Calculated properties

HSE06 + SOC gives the In$_{0.125}$Ga$_{0.875}$N/In$_{0.125}$Al$_{0.875}$N heterojunction, pseudomorphic on GaN(10−10) (remark: this method failed a lab check: barrier for holes) a VBO (In$_{0.125}$Ga$_{0.875}$N relative to In$_{0.125}$Al$_{0.875}$N) of 0.548 eV. r2SCAN predicts that the 121Sb Mössbauer spectrum of LaZrPd2Sb2 (space group P-3m1) has a δ(Sb) relative to InSb of 1.87 mm/s, an e²qQ for Sb of 0.90 mm/s, a Sb-site V$_{zz}$ of -2.06 ×10²¹ V/m² and an asymmetry parameter of the electric field gradient at Sb of 0.21. r2SCAN+rVV10 with HSE06 band edges predicts that a La dopant on a Ra site in trigonal Ra$_2$SrSe$_3$ (space group P-3m1) (remark: further charges may be stable) has an unpaired electron number in the q = +1 state of 0.00 and an unpaired electron number in the q = 0 state of 1. r2SCAN+rVV10 predicts that P-3m1 SnS2(0001) on P63mc ZnS(10-10) [4H polytype] has an interface separation energy of 0.309 J/m2, a smallest cross-interface atomic separation of 2.55 Å and an interface dipole potential of -0.509 eV. r2SCAN gives monoclinic ScAu$_4$In (space group C2/m) an In NQCC (absolute value) of 129 MHz and a highest ν$_{NQR}$(In) of 20.1 MHz. r2SCAN gives Sc4CoRu2Sn (space group R-3m) a Co-site V$_{zz}$ of 1.40 ×10²¹ V/m², an asymmetry parameter of the electric field gradient at Co of 0.00, a Co NQCC (absolute value) of 14.3 MHz, a highest ν$_{NQR}$(Co) of 3.06 MHz, a Ru-site V$_{zz}$ of -0.89 ×10²¹ V/m² and an asymmetry parameter of the electric field gradient at Ru of 0.00. PBEsol predicts that orthorhombic V$_5$Ru (space group Cmmm) has a cell volume per atom of 12.9 A^3/atom. r2SCAN gives hexagonal Mn$_3$Ni$_3$As$_2$P (space group P-62m) a largest sphere-integrated spin magnetic moment of 3.65 μB. r2SCAN predicts that monoclinic MnIn$_2$Zr$_2$S$_6$ (space group C2/m) has a K/G of 1.69, a longitudinal sound velocity v$_L$ of 4.07 km/s, a transverse speed of sound of 2.34 km/s, an average sound speed v$_{avg}$ of 2.60 km/s, a Debye temperature of 268 K and a minimal lattice thermal conductivity (k$_{min}$) of 0.58 W/(m·K). r2SCAN predicts that tetragonal ScMgSn$_2$ (space group P4/mmm) has an elastic stiffness C11 of 75.0 GPa, an elastic stiffness C12 of 66.9 GPa, an elastic stiffness C13 of 45.9 GPa, an elastic stiffness C33 of 114 GPa, an elastic stiffness C44 of 14.2 GPa and an elastic stiffness C66 of 33.4 GPa. r2SCAN shifted to the HSE06 gap predicts that rocksalt GaN has an α$_{direct}$ at λ = 589 nm of 0.00 per μm and an ideal solar cell efficiency η (thickness L = 0.5 μm, direct absorption) of 0.0 %. r2SCAN+rVV10 gives rhombohedral BTe (space group R-3m) (300 K) a frequency below which phonons contribute 50% of κ$_L$ in 100 nm grains of 104 1/cm and a frequency below which phonons contribute 90% of κ$_L$ in 100 nm grains of 153 1/cm.